* LiMgVO4 in Cmcm: DFT-r2SCAN square root of the a-axis mean-square displacement of Li at 298 K 0.160 Å, u_rms(Li) along b at 298 K 0.104 Å, rms vibrational amplitude of lithium in the c direction at 298 K 0.100 Å, square root of the a-axis mean-square displacement of Mg at 298 K 0.081 Å, u_rms(Mg) along b at 298 K 0.077 Å, rms vibrational amplitude of magnesium in the c direction at 298 K 0.074 Å
* La3Gd5O12 in I212121: DFT-r2SCAN square root of the a-axis mean-square displacement of O at 298 K 0.083 Å, u_rms(O) along b at 298 K 0.084 Å, rms vibrational amplitude of oxygen in the c direction at 298 K 0.083 Å
* BiRuO4 in C2/c: DFT-r2SCAN square root of the a-axis mean-square displacement of Bi at 298 K 0.097 Å, u_rms(Bi) along b at 298 K 0.069 Å, rms vibrational amplitude of bismuth in the c direction at 298 K 0.083 Å, square root of the a-axis mean-square displacement of Ru at 298 K 0.058 Å, u_rms(Ru) along b at 298 K 0.058 Å, rms vibrational amplitude of ruthenium in the c direction at 298 K 0.055 Å
* CuMnSnS4 in Imma: DFT-r2SCAN square root of the a-axis mean-square displacement of Sn at 298 K 0.096 Å, u_rms(Sn) along b at 298 K 0.084 Å, rms vibrational amplitude of tin in the c direction at 298 K 0.094 Å, square root of the a-axis mean-square displacement of S at 298 K 0.092 Å, u_rms(S) along b at 298 K 0.090 Å, rms vibrational amplitude of sulfur in the c direction at 298 K 0.095 Å